Calculated properties

At the r²SCAN+rVV10 level, CsKHgS2 (space group #67) shows an electron DOS mass m_de of 0.46 m_e, a conduction-band effective DOS at room temperature of 7.9e+18 cm^-3, an E_CB2 − E_CB1 of 0.32 eV, an effective hole mass of 3.5 m_e, a density-of-states mass m_d* for holes of 7.1 m_e and a 300 K effective density of valence-band states N_V of 4.7e+20 cm^-3.
According to r²SCAN+rVV10, K2TcI6 (space group #14) has a mean onsite force constant of the potassium atoms of 20 N/m, a mean onsite force constant of the technetium atoms of 154 N/m and a mean onsite force constant of the iodine atoms of 56 N/m.
According to r²SCAN+rVV10 with HSE06 band edges, V(C) in C4H4BrN2NaO3 (space group #15) (frac. coords [0.21, 0.05, 0.67], Wyckoff symbol 8f) has a lattice relaxation energy for electron capture by the +2 charge state of 2.65 eV and a FWHM at room temperature of the luminescence from electron capture by a centre of charge +2 of 1.13 eV.
At the r²SCAN level, Ta3IrGe2C (space group #227) shows a cell volume per atom of 14.3 A^3/atom.
According to r²SCAN, the (011) surface of CaLaPdZn (space group Amm2) (ending in half a plane of Ca over La) has a workfunction of 2.75 eV.
At the r²SCAN + spin-orbit coupling level, free carriers (electrons) in Zn2SiS4 (space group #121) shows a peak τ-scaled power factor σS²/τ at room temperature under the constraint abs(S) ≥ 100 μV K⁻¹ of 2.8 ×10¹⁰ W/(m K² s) and a peak τ-scaled power factor σS²/τ at 600 K under the constraint abs(S) ≥ 100 μV K⁻¹ of 35 ×10¹⁰ W/(m K² s).
At the r²SCAN level, Sr5Ca2Zn (space group #55) shows a cell volume per atom of 46.3 A^3/atom.
At the GGA-PBEsol level, Ba2NiCu (space group Amm2) shows a polycrystalline Poisson's ratio ν (Hill average) of 0.257, a longitudinal sound speed in the polycrystalline material of 2.334 km/s, a polycrystalline transverse sound velocity of 1.335 km/s and a Debye temperature derived from elastic moduli of 144.1 K.
According to r²SCAN, YCuOSe (space group #129) (pressure: 5 GPa) has a minimum optical phonon frequency ω_min at the Γ point (imaginary modes negative) of 72.32 cm⁻¹, an average high-frequency dielectric constant of 7.057, an orientationally averaged refractive index in the long-wavelength limit of 2.657 and an optical anisotropy Δn (n_e − n_o) of -0.193.
At the r²SCAN level, the O_Se + Se_O antisite pair in Bi2(SeO3)3 (space group #14) (charge: 0) (remark: ends as another defect, in which an exchanged atom lies far from the site that it was given) shows an antisite pair formation energy (nearby sites) of 5.88 eV.
According to r²SCAN, Ba14Rh3Au6 (space group Cm) has a DOS(E_F) of 0.62 per eV per atom.
At the r²SCAN + spin-orbit coupling level, ZrAl8C7 (space group #166) (remark: The undoped crystal's own electrons and holes change the coefficient by 10 μV/K or more up to 10²⁰ per cm³ at 300 K, up to 10²¹ at 600 K and up to 10²¹ at 900 K, and the second set's often at heavier doping and lower temperature too. Those values, of which some even have their sign reversed, hang on the overlap, and on giving electrons and holes the same relaxation time. r2SCAN can close a real gap. HSE06 gives these bands a gap of 0.30 eV) shows a S (undoped, τ ∝ 1/DOS, 300 K) of -123 μV/K, a S (undoped, τ ∝ 1/DOS, 600 K) of -119 μV/K and a S (undoped, τ ∝ 1/DOS, 900 K) of -114 μV/K.